DFT results

* Ta₄V₃ intermetallic in P6/mmm: LDA volume of the unit cell (Z = 1) 108.2 Å³
* LaFe4P2 in P42/mnm: r2SCAN volume of the unit cell (Z = 2) 209.3 Å³
* gallium vanadium chloride GaV₂Cl₆ in C2/m: r²SCAN+U+rVV10 volume of the unit cell 403.9 Å³, number of atoms in the cell 18
* zirconium niobium vanadium germanide ZrNbV₂Ge₂ in P4mm: LDA volume of the unit cell (Z = 1) 91.84 Å³
* NiPt₂Zn intermetallic in Cmmm: r2SCAN volume of the unit cell (8 atoms) 108.8 Å³
* Ta3Zr2CN4 in P3m1: LDA volume of the unit cell (10 atoms) 111.4 Å³
* MoPtAl intermetallic in Cmmm: SevenNet-l3i5 (machine-learned potential) (remark: doubtful: it relaxed to a cell whose proportions differ from the given one's by over 8%) volume of the unit cell (Z = 4) 182.6 Å³
* Tl4Nb2S11 in P-1: OFR2 volume of the unit cell (34 atoms) 866.0 Å³
* gallium tin telluride Ga₂SnTe in I4̄2d: r²SCANh volume of the unit cell 475.0 Å³, number of atoms in the cell 16
* magnesium mercury zinc sulfide MgHg₂ZnS₄ in R3m: PBEsol volume of the unit cell (hexagonal axes) 552.4 Å³, number of atoms in the cell 24
* hafnium titanium vanadium silicide HfTiV₂Si₄ in Pmmm: PET-MAD-S 1.6 (machine-learned potential) volume of the unit cell (8 atoms) 114.2 Å³, volume per atom 14.27 Å³
* Ni8Cu in I4/mmm: SevenNet-l3i5 (machine-learned potential) volume of the unit cell (18 atoms) 196.0 Å³
* Ca₃Ni₈In₄ intermetallic in P6₃mc: r²SCAN+rVV10 volume of the unit cell 507.3 Å³, number of formula units Z 2
* BaIn intermetallic in Cmcm: PBEsol volume of the unit cell (16 atoms) 548.7 Å³
* La3PdGa3Ge2 in P-62m: r2SCAN volume of the unit cell (9 atoms) 205.1 Å³
* MgIn₄ON₄ in Cmc2₁: r²SCAN+rVV10 volume of the unit cell (Z = 4) 593.6 Å³
* NaGaBi intermetallic in C2/m: PET-OMat-S (machine-learned potential) volume of the unit cell 359.5 Å³, number of atoms in the cell 12
* BaSc₂HfInCO in P4/nmm: r2SCAN volume of the unit cell 289.0 Å³, number of formula units Z 2
* NiMo in Pm-3m: r2SCAN volume of the unit cell (2 atoms) 26.30 Å³
* calcium hafnium vanadium oxide Ca₂HfVO₆ in C2/m: r²SCAN+U volume of the unit cell (20 atoms) 236.6 Å³
* potassium palladium telluride K₂Pd₃Te₄ in R3̄m: r²SCAN+rVV10 volume of the unit cell (hexagonal axes) 845.9 Å³, number of formula units Z 3
* NaRhSeS in R3m: r²SCAN+rVV10 volume of the unit cell (hexagonal axes, Z = 3) 224.5 Å³
* Ga₂S₂Te in I4₁md: r²SCAN+D3(BJ) volume of the unit cell (20 atoms) 508.0 Å³
* francium potassium antimonide Fr₂KSb in Pmn2₁: r²SCAN+rVV10 volume of the unit cell 366.8 Å³, number of formula units Z 2, volume per atom 45.85 Å³